Computed values

DFT (r2SCAN) run on La2Ni4GeP3 (space group P4mm) finished: elastic stiffness constant C11 = 235 GPa, elastic stiffness constant C12 = 62.1 GPa, elastic stiffness constant C13 = 76.9 GPa, elastic stiffness constant C33 = 112 GPa, elastic stiffness constant C44 = 90.4 GPa, elastic stiffness constant C66 = 59.5 GPa
DFT (r2SCAN) run on CuInF6 (space group R-3) finished: elastic stiffness constant C15 = -9.7 GPa
DFT (r2SCAN) run on Fe2Sb3Se (space group Pm) finished: elastic stiffness constant C44 = 53.5 GPa, elastic stiffness constant C55 = 88.7 GPa, elastic stiffness constant C66 = 76.4 GPa, elastic stiffness constant C15 = -4.7 GPa, elastic stiffness constant C25 = -1.2 GPa, elastic stiffness constant C35 = -9.3 GPa
r²SCAN+U run on Ca2CrF8 (space group P-1) finished: elastic stiffness constant C11 = 152 GPa, elastic stiffness constant C12 = 47.6 GPa, elastic stiffness constant C13 = 40.1 GPa, elastic stiffness constant C22 = 114 GPa, elastic stiffness constant C23 = 62.9 GPa, elastic stiffness constant C33 = 108 GPa
DFT (r2SCAN) run on Ca6MgZn5 (space group Cmmm) finished: elastic stiffness constant C44 = 30.1 GPa, elastic stiffness constant C55 = 32.0 GPa, elastic stiffness constant C66 = 13.1 GPa
DFT (r2SCAN) run on trigonal potassium lithium sulphate finished: elastic stiffness constant C11 = 50.7 GPa, elastic stiffness constant C12 = 38.3 GPa, elastic stiffness constant C13 = 24.4 GPa, elastic stiffness constant C33 = 83.1 GPa, elastic stiffness constant C44 = 22.4 GPa, elastic stiffness constant C15 = 7.0 GPa
DFT (r2SCAN) run on Cr5Rh6Pt (space group Immm) finished: elastic stiffness constant C44 = 160 GPa, elastic stiffness constant C55 = 158 GPa, elastic stiffness constant C66 = 158 GPa
r²SCAN+rVV10 run on Sn5Te7 (space group C2/m) finished: elastic stiffness constant C46 = 2.2 GPa
DFT (r2SCAN) run on Ni4Sn3Sb (space group Pmm2) finished: elastic stiffness constant C44 = 85.3 GPa, elastic stiffness constant C55 = 40.3 GPa, elastic stiffness constant C66 = 84.7 GPa
DFT (r2SCAN) run on Ca2Si9B36C (space group Cm) finished: elastic stiffness constant C44 = 132 GPa, elastic stiffness constant C55 = 137 GPa, elastic stiffness constant C66 = 87.6 GPa, elastic stiffness constant C15 = -1.2 GPa, elastic stiffness constant C25 = 10.2 GPa, elastic stiffness constant C35 = 13.3 GPa
DFT (r2SCAN) run on NbW4Mo (space group C2/m) finished: elastic stiffness constant C11 = 451 GPa, elastic stiffness constant C12 = 218 GPa, elastic stiffness constant C13 = 191 GPa, elastic stiffness constant C22 = 459 GPa, elastic stiffness constant C23 = 182 GPa, elastic stiffness constant C33 = 487 GPa
DFT (r2SCAN) run on Y2Sc3Ru2 (space group C2/m) finished: elastic stiffness constant C44 = 40.7 GPa, elastic stiffness constant C55 = 24.5 GPa, elastic stiffness constant C66 = 35.3 GPa, elastic stiffness constant C15 = 0.6 GPa, elastic stiffness constant C25 = -4.9 GPa, elastic stiffness constant C35 = 8.2 GPa
DFT (r2SCAN) run on Sc2Hf2N3 (space group C2/m) finished: elastic stiffness constant C11 = 330 GPa, elastic stiffness constant C12 = 87.0 GPa, elastic stiffness constant C13 = 129 GPa, elastic stiffness constant C22 = 359 GPa, elastic stiffness constant C23 = 92.2 GPa, elastic stiffness constant C33 = 397 GPa
DFT (r2SCAN) run on Cr3Pd7 (space group C2/m) finished: elastic stiffness constant C46 = 2.9 GPa
DFT (r2SCAN) run on IrPt3B2 (space group C2/m) finished: elastic stiffness constant C11 = 315 GPa, elastic stiffness constant C12 = 275 GPa, elastic stiffness constant C13 = 183 GPa, elastic stiffness constant C22 = 297 GPa, elastic stiffness constant C23 = 173 GPa, elastic stiffness constant C33 = 451 GPa
r²SCAN+rVV10 run on sodium yttrium bromide (space group P2_1/c) finished: elastic stiffness constant C44 = 9.1 GPa, elastic stiffness constant C55 = 7.8 GPa, elastic stiffness constant C66 = 13.4 GPa, elastic stiffness constant C15 = -1.0 GPa, elastic stiffness constant C25 = -0.1 GPa, elastic stiffness constant C35 = 3.0 GPa
DFT (r2SCAN) run on inverse spinel copper(II) gallate (space group Imma) finished: elastic stiffness constant C44 = 95.7 GPa, elastic stiffness constant C55 = 90.7 GPa, elastic stiffness constant C66 = 53.9 GPa
r²SCAN+rVV10 run on W2TeSe3 (space group P3m1) finished: elastic stiffness constant C11 = 187 GPa, elastic stiffness constant C12 = 36.6 GPa, elastic stiffness constant C13 = 11.4 GPa, elastic stiffness constant C33 = 49.5 GPa, elastic stiffness constant C44 = 17.2 GPa, elastic stiffness constant C14 = 0.1 GPa
DFT (r2SCAN) run on Sr3Mg4Ga4 (space group Immm) finished: elastic stiffness constant C11 = 66.2 GPa, elastic stiffness constant C12 = 31.5 GPa, elastic stiffness constant C13 = 24.5 GPa, elastic stiffness constant C22 = 60.5 GPa, elastic stiffness constant C23 = 17.4 GPa, elastic stiffness constant C33 = 80.5 GPa
DFT (r2SCAN) run on Ti6P2N (space group C2/m) finished: elastic stiffness constant C11 = 258 GPa, elastic stiffness constant C12 = 121 GPa, elastic stiffness constant C13 = 104 GPa, elastic stiffness constant C22 = 275 GPa, elastic stiffness constant C23 = 129 GPa, elastic stiffness constant C33 = 300 GPa
r²SCAN+rVV10 run on Al2SbAs (space group P-4m2) finished: elastic stiffness constant C11 = 123 GPa, elastic stiffness constant C12 = 25.7 GPa, elastic stiffness constant C13 = 48.7 GPa, elastic stiffness constant C33 = 101 GPa, elastic stiffness constant C44 = 47.8 GPa, elastic stiffness constant C66 = 25.8 GPa
DFT (r2SCAN) run on SrCuCrS3 (space group Cmcm) finished: elastic stiffness constant C44 = 25.0 GPa, elastic stiffness constant C55 = 37.8 GPa, elastic stiffness constant C66 = 55.2 GPa
r²SCAN+rVV10 run on Rb2YbCdAs2 (space group P-4m2) finished: elastic stiffness constant C11 = 59.0 GPa, elastic stiffness constant C12 = 15.5 GPa, elastic stiffness constant C13 = 16.5 GPa, elastic stiffness constant C33 = 41.6 GPa, elastic stiffness constant C44 = 9.4 GPa, elastic stiffness constant C66 = 26.3 GPa
r²SCAN+rVV10 run on C6H6CdN8O4 (space group C2/c) finished: elastic stiffness constant C46 = -1.8 GPa
r²SCAN+rVV10 run on La4BiPS2 (space group P2/m) finished: elastic stiffness constant C46 = 23.3 GPa
DFT (r2SCAN) run on Sr2Pt2Zn3 (space group C2/m) finished: elastic stiffness constant C46 = 3.1 GPa
DFT (r2SCAN) run on La3Cu2Ga4 (space group Cm) finished: elastic stiffness constant C11 = 106 GPa, elastic stiffness constant C12 = 48.4 GPa, elastic stiffness constant C13 = 19.8 GPa, elastic stiffness constant C22 = 134 GPa, elastic stiffness constant C23 = 39.8 GPa, elastic stiffness constant C33 = 95.4 GPa
DFT (r2SCAN) run on Cu3AsSeS3 (space group Cm) finished: elastic stiffness constant C11 = 133 GPa, elastic stiffness constant C12 = 38.3 GPa, elastic stiffness constant C13 = 65.2 GPa, elastic stiffness constant C22 = 126 GPa, elastic stiffness constant C23 = 63.7 GPa, elastic stiffness constant C33 = 105 GPa
DFT (r2SCAN) run on KSb2O4(PO4) (space group C2/c) finished: elastic stiffness constant C46 = 0.5 GPa
DFT (r2SCAN) run on Ca13Ir2 (space group P-1) finished: elastic stiffness constant C11 = 33.5 GPa, elastic stiffness constant C12 = 9.9 GPa, elastic stiffness constant C13 = 10.5 GPa, elastic stiffness constant C22 = 34.2 GPa, elastic stiffness constant C23 = 12.3 GPa, elastic stiffness constant C33 = 35.0 GPa
DFT (r2SCAN) run on SrPd2GeSi (space group I4mm) finished: elastic stiffness constant C11 = 156 GPa, elastic stiffness constant C12 = 49.9 GPa, elastic stiffness constant C13 = 71.3 GPa, elastic stiffness constant C33 = 127 GPa, elastic stiffness constant C44 = 50.4 GPa, elastic stiffness constant C66 = 31.2 GPa
DFT (r2SCAN) run on Eu2Cu(SO4)2(TeO3)2 (space group P-1) finished: elastic stiffness constant C45 = 7.0 GPa, elastic stiffness constant C46 = -6.0 GPa, elastic stiffness constant C56 = 0.3 GPa